In<sub>2</sub>PtBi<sub>2</sub> intermetallic (C2/c, monoclinic) was studied in GGA-PBE, where its unit cell volume (Z = 4) equals 528.2 Å³ and its volume per atom equals 26.41 Å³.

CrCoP (Pnma) was studied in GGA-PBEsol, where its cell volume V equals 128.4 Å³ and its number of atoms in the cell equals 12.

PtNiAl2 (P21) was studied in GGA-PBEsol, where its volume of the unit cell equals 106.5 Å³, its number of atoms in the cell equals 8 and its volume per atom equals 13.31 Å³.

Within r2SCAN+rVV10, C12H12N2S2 (P21/c) is found to have a volume of the conventional unit cell (56 atoms) of 548.8 Å³ and a volume per atom of 9.800 Å³.

Within r2SCAN+rVV10, Th2Sb2AsS (P4/nmm) is found to have a unit cell volume (Z = 2) of 308.4 Å³ and a volume per atom of 25.70 Å³.

Ba<sub>2</sub>WO<sub>6</sub> (P2<sub>1</sub>/c, monoclinic) was studied in r2SCAN+rVV10, where its cell volume V equals 641.9 Å³ and its number of atoms in the cell equals 36.

Within AM05, ferroelectric lithium tantalate is found to have a volume of the conventional unit cell (hexagonal axes, 30 atoms) of 318.2 Å³.

Within r2SCAN+D3(BJ), 3R-NbSe2 (R3m) is found to have a unit cell volume (hexagonal axes) of 197.8 Å³ and a number of formula units Z of 3.

karelianite (vanadium sesquioxide) was studied in PET-OMat-S (machine-learned potential) (remark: doubtful: it relaxed to a cell whose proportions differ from the given one's by over 8%), where its unit cell volume (hexagonal axes) equals 321.7 Å³ and its number of formula units Z equals 6.

scandium iridium arsenide (ScIr<sub>5</sub>As) (P4/mmm, tetragonal) was studied in r²SCAN, where its unit-cell volume (Z = 1) equals 107.9 Å³.

Within r2SCAN50, aluminum monoxycarbide (Al<sub>2</sub>CO) (R-3m, rhombohedral) is found to have a conventional cell volume (hexagonal axes) of 230.1 Å³ and a number of formula units Z of 6.

LiCa<sub>3</sub>Al<sub>8</sub> intermetallic (P-4m2, tetragonal) was studied in r²SCAN, where its cell volume (Z = 1) equals 247.1 Å³.

La<sub>2</sub>PBr<sub>2</sub> (C2/m, monoclinic) was studied in rVV10, where its cell volume equals 318.2 Å³ and its number of atoms in the cell equals 10.

Within r²SCAN, Au2Al3 (P-3m1) is found to have a volume of the conventional unit cell of 88.39 Å³, a number of atoms in the cell of 5 and a volume per atom of 17.68 Å³.

Within r2SCAN+rVV10, HfS2 (R-3m) is found to have a unit cell volume (hexagonal axes) of 220.9 Å³ and a number of formula units Z of 3.

Ca3Pt4Zn (I4/mmm) was studied in r²SCAN, where its conventional cell volume equals 298.7 Å³ and its number of formula units Z equals 2.

CuAl<sub>3</sub> intermetallic (P-3m1, trigonal) was studied in SevenNet-0 (machine-learned potential) (remark: doubtful: it relaxed to a cell whose proportions differ from the given one's by over 8%), where its unit-cell volume (4 atoms) equals 60.85 Å³.

Within HSE, Ag<sub>2</sub>ZnSiTe<sub>3</sub>S (P1, triclinic) is found to have a volume of the conventional unit cell (8 atoms) of 220.9 Å³.

Within PBEsol+D3, AgAu<sub>2</sub>InBi<sub>2</sub> intermetallic (P-4m2, tetragonal) is found to have a cell volume of 144.3 Å³, a number of formula units Z of 1 and a volume per atom of 24.05 Å³.

CuSnBi2 (I-42d) was studied in GGA-PBEsol, where its cell volume V equals 510.4 Å³ and its number of formula units Z equals 4.

Within r²SCAN, tantalum nickel osmium silicide (Ta<sub>6</sub>Ni<sub>8</sub>Os<sub>8</sub>Si<sub>7</sub>) (Fm-3m, cubic) is found to have a cell volume of 1535 Å³ and a number of formula units Z of 4.

Within LAK, PbCaO<sub>2</sub>S (P4mm, tetragonal) is found to have a cell volume V (Z = 1) of 96.46 Å³.

Within LAK, L10 iron palladium is found to have a unit cell volume (2 atoms) of 29.19 Å³.

SrLa<sub>2</sub>Al<sub>2</sub> intermetallic (Cmmm, orthorhombic) was studied in PET-MAD-S 1.6 (machine-learned potential), where its unit cell volume (Z = 2) equals 332.5 Å³.

Within r²SCAN, spinel zinc thioaluminate is found to have a unit cell volume (56 atoms) of 1005 Å³ and a volume per atom of 17.94 Å³.

Within r²SCAN, Ti4Al2Te (P4/nmm) is found to have a unit cell volume of 242.6 Å³, a number of atoms in the cell of 14 and a volume per atom of 17.33 Å³.

Within GGA-PBEsol, Pb<sub>3</sub>Co<sub>2</sub>La<sub>2</sub>GeSi<sub>2</sub> (C2, monoclinic) is found to have a conventional cell volume (Z = 2) of 422.8 Å³ and a volume per atom of 21.14 Å³.

IrRhAl<sub>4</sub> intermetallic (C2/m, monoclinic) was studied in HISS, where its volume of the conventional unit cell equals 165.1 Å³, its number of atoms in the cell equals 12 and its volume per atom equals 13.76 Å³.

potassium magnesium chloride (KMgCl<sub>3</sub>) (Pm-3m, cubic) was studied in SCAN+rVV10, where its conventional cell volume (5 atoms) equals 118.9 Å³ and its volume per atom equals 23.78 Å³.

Cs<sub>2</sub>Ba<sub>3</sub>Au<sub>18</sub> intermetallic (R-3m, rhombohedral) was studied in r2SCAN+rVV10, where its unit cell volume (hexagonal axes, 69 atoms) equals 1673 Å³ and its volume per atom equals 24.25 Å³.

Within r²SCAN, HgGa2Se3 (P21/m) is found to have a unit cell volume (Z = 2) of 384.7 Å³ and a volume per atom of 32.06 Å³.

Within r²SCAN, CoPt<sub>4</sub>Ni<sub>4</sub> intermetallic (I4/mmm, tetragonal) is found to have a unit-cell volume (18 atoms) of 234.0 Å³.